Q: What does r2SCANh give for Sn2Na2Se3 in No. 199?
A: The unit cell volume (Z = 4) is 771.7 Å³.

Task: estimate the PET-OMat-S (machine-learned potential) result for Pt2MnSe3 in P-3m1.
Answer: cell volume V (Z = 2) 243.7 Å³

Task: estimate the HSE06+D3(BJ) result for Bi3SbSe6 in R3m.
Answer: unit cell volume (hexagonal axes, 30 atoms) 804.3 Å³

Q: What does r²SCAN give for NiCo3Ru in No. 160?
A: The cell volume (hexagonal axes) is 172.9 Å³, the number of atoms in the cell is 15 and the volume per atom is 11.53 Å³.

Q: What does PET-OMat-S (machine-learned potential) give for TlAgSe2 in No. 166?
A: The unit cell volume (hexagonal axes, 12 atoms) is 288.7 Å³.

Q: What does rVV10 give for InPdAu2Sb in No. 156?
A: The cell volume V (Z = 1) is 115.8 Å³.

Task: estimate the SevenNet-0 (machine-learned potential) result for L11 NiCu.
Answer: conventional cell volume (hexagonal axes, 6 atoms) 67.13 Å³ and volume per atom 11.19 Å³

Task: estimate the r2SCAN+rVV10 result for Pb8InRbCs4 in No. 166.
Answer: conventional cell volume (hexagonal axes, 42 atoms) 1774 Å³ and volume per atom 42.24 Å³